Computed values

PBEsol gives GaAlO3 (Pm-3m) a cell volume V of 48.00 Å³ and a number of atoms in the cell of 5. r2SCAN gives Rb2AuH3 (C2/c) a cell volume V of 549.8 Å³ and a number of atoms in the cell of 24. r2SCAN predicts that Fe3NiP2 (Pmc21) has a cell volume V (12 atoms) of 131.3 Å³. AM05 gives LuNbO4 (P2/c) a cell volume V of 140.6 Å³, a number of formula units Z of 2 and a volume per atom of 11.72 Å³. PBEsol gives AlGa4Sb5 (Cm) a cell volume V of 573.8 Å³ and a number of formula units Z of 2. LDA gives PbGeTe2 (R3m) a cell volume V (hexagonal axes) of 341.6 Å³ and a number of atoms in the cell of 12. PET-OMat-S (machine-learned potential) gives Ca2TiBiSe6 (R-3) a cell volume V (hexagonal axes, 30 atoms) of 834.4 Å³ and a volume per atom of 27.81 Å³. r2SCAN predicts that ScNiGe3 (Cmmm) has a cell volume V (Z = 4) of 336.0 Å³ and a volume per atom of 16.80 Å³. HSEsol predicts that Lu4Te2SeS (P2/m) has a cell volume V of 186.8 Å³ and a number of formula units Z of 1. r2SCAN gives VNi5 (Cmmm) a cell volume V of 128.4 Å³, a number of formula units Z of 2 and a volume per atom of 10.70 Å³. r²SCAN+rVV10 predicts that Ba2MnTe3 (Pnma) has a cell volume V of 871.7 Å³ and a number of atoms in the cell of 24. PBEsol gives indium orthotantalate (C2/m) a cell volume V of 341.4 Å³ and a number of formula units Z of 4.